magnesium ruthenium rhodium antimonide (MgRuRhSb) in #216 was studied in DFT-r2SCAN, where its electrons per atom (filled shells, Sb 5p) equals 3.4 and its band centre from the Fermi level (filled shells, Sb 5p) equals -5.52 eV.

intermetallic RhPt₃Cu in #11 was studied in DFT-r2SCAN, where its states at the Fermi level equals 1.23 per eV per atom.